{"formula": "Ga8Sb7N", "sg": "F-43m", "xc": "r2SCAN+rVV10", "magnetic moment per formula unit [μB]": 0.00}
{"formula": "Ni2CuC2", "sg": "R-3m", "xc": "r2SCAN+rVV10", "remark": "the magnetic order is undecided", "net moment per formula unit [μB]": 0.00}
{"formula": "BiSbTeSe2", "sg": "R-3m", "xc": "r2SCAN+D4", "net moment per formula unit [μB]": 0.00}
{"formula": "Ni8Pt8B", "sg": "I4/mmm", "xc": "r2SCAN", "net moment [μB/formula unit]": 8.34}
{"formula": "Ti2Zn3", "sg": "I4/mmm", "xc": "r2SCAN", "total magnetic moment [μB/formula unit]": 0.00}
{"formula": "L21 Co2HfGa", "xc": "r2SCAN", "total magnetic moment [μB per formula unit]": 0.00}
{"formula": "MgTi3S6", "sg": "P-3m1", "xc": "r2SCAN+rVV10", "magnetic moment [μB per formula unit]": 1.93}
{"formula": "Ru7Co", "sg": "P-6m2", "xc": "PBEsol", "remark": "other calculations of this phase find no net moment", "magnetic moment [μB per formula unit]": 1.17}
{"formula": "MnCrGeO6", "sg": "P42nm", "xc": "r2SCAN+U", "net magnetic moment [μB per formula unit]": 0.00}
{"formula": "LaAuSe", "sg": "Pnma", "xc": "r2SCAN+rVV10", "total magnetic moment [μB per formula unit]": 0.00}
{"formula": "Tl3InCl4", "sg": "R-3m", "xc": "r2SCAN+rVV10", "total spin moment [μB/formula unit]": 0.00}
{"formula": "CaCu3Sn4O12", "sg": "Im-3", "xc": "r2SCAN", "total magnetic moment [μB per formula unit]": 3.0}